DFT results

In4GaAlAs5P (Cm) / PET-OMat-S (machine-learned potential) / volume of the conventional unit cell: 648.3 Å³ / number of atoms in the cell: 24
MnZr4 (I4/m) / MACE-MPA-0 (machine-learned potential) / volume of the conventional unit cell: 204.6 Å³ / number of atoms in the cell: 10
AsNbO4 (P-1) / MACE-MPA-0+D3(BJ) (machine-learned potential) / volume of the conventional unit cell (24 atoms): 329.6 Å³ / volume per atom: 13.73 Å³
Ga15HfSe40 (P1) / r2SCAN+rVV10 / volume of the conventional unit cell (Z = 1): 1426 Å³
F12MnTa2 (P-1) / r2SCAN+rVV10 / volume of the conventional unit cell (Z = 1): 202.9 Å³
Kr (Fm-3m) / PET-OMAD-S+D3(BJ) (machine-learned potential) / volume of the conventional unit cell (4 atoms): 553.5 Å³
Au2CaTm (Fm-3m) / r2SCAN / volume of the conventional unit cell (Z = 4): 356.5 Å³
CoLa2Si (R3m) / r2SCAN / volume of the conventional unit cell (hexagonal axes): 335.5 Å³ / number of atoms in the cell: 12 / volume per atom: 27.96 Å³
CuInSe2 (P3m1) / r2SCAN / volume of the conventional unit cell: 89.28 Å³ / number of atoms in the cell: 4 / volume per atom: 22.32 Å³
Al2N4SnZn (Pm) / PET-OMat-S (machine-learned potential) / volume of the conventional unit cell (Z = 1): 97.85 Å³
Mo2RhPt5 (Amm2) / r2SCAN / volume of the conventional unit cell: 240.8 Å³ / number of formula units Z: 2
HfO4V (I-4m2) / MACE-MPA-0 (machine-learned potential) / volume of the conventional unit cell: 154.1 Å³ / number of formula units Z: 2
CsYS2 (R3m) / HSE06 / volume of the conventional unit cell (hexagonal axes, Z = 3): 349.0 Å³
stannite Cu2HgSe4Sn (I-42m) / HISS / volume of the conventional unit cell: 392.2 Å³ / number of formula units Z: 2 / volume per atom: 24.51 Å³
AlCNbTi (P-6m2) / LDA / volume of the conventional unit cell (8 atoms): 109.3 Å³
AuBr6InTl2 (P1) / r2SCAN+rVV10 / volume of the conventional unit cell (10 atoms): 309.3 Å³